r2SCAN run on MgPdZnGe (space group F-43m, #216) finished: cell volume = 252.6 Å³, number of atoms in the cell = 16
r2SCAN run on Ba2P2S6 (space group P2_1/c, #14) finished: cell volume = 528.8 Å³, number of atoms in the cell = 20
r2SCAN run on TiNbMo (space group P-3m1, #164) finished: cell volume = 100.1 Å³, number of formula units Z = 2, volume per atom = 16.69 Å³
BEEF-vdW run on ZnAu2F8 (space group C2/m, #12) finished: cell volume = 340.2 Å³, number of atoms in the cell = 22
r2SCAN run on MgWO4·2H2O (space group P2_1/c, #14) finished: cell volume = 551.0 Å³, number of formula units Z = 4
PBE run on HfTiN (space group Pmn2_1, #31) finished: cell volume = 84.29 Å³, number of atoms in the cell = 6
PBEsol run on AlBAs2 (space group P-4m2, #115) finished: cell volume = 71.82 Å³, number of formula units Z = 1, volume per atom = 17.95 Å³
PBEsol run on NiCoAl4 (space group P3m1, #156) finished: cell volume = 80.46 Å³, number of atoms in the cell = 6
r2SCAN run on BaSrPb2O6 (space group Cmmm, #65) finished: cell volume = 306.6 Å³, number of atoms in the cell = 20, volume per atom = 15.33 Å³
r2SCAN run on HfZr2CoCu2Al3 (space group Amm2, #38) finished: cell volume = 289.4 Å³, number of formula units Z = 2
PBEsol run on AuAlSSe (space group Cc) finished: cell volume = 351.9 Å³, number of atoms in the cell = 16
PBEsol run on CdBe6S7 (space group R3m, #160) finished: cell volume (hexagonal axes, 42 atoms) = 647.7 Å³, volume per atom = 15.42 Å³
PET-OMat-S (machine-learned potential) run on ordered Ge0.8Sn0.2 (space group I-4m2, #119) finished: cell volume = 527.3 Å³, number of atoms in the cell = 20
PBEsol run on Sn2HfTiO6 (space group I4mm, #107) finished: cell volume = 262.5 Å³, number of formula units Z = 2, volume per atom = 13.12 Å³
r2SCANh run on Cu2ZnAl2Se5 (space group Cm, #8) finished: cell volume (Z = 2) = 436.7 Å³
AM05 run on BaMgAl3 (space group I-4m2, #119) finished: cell volume = 244.5 Å³, number of formula units Z = 2, volume per atom = 24.45 Å³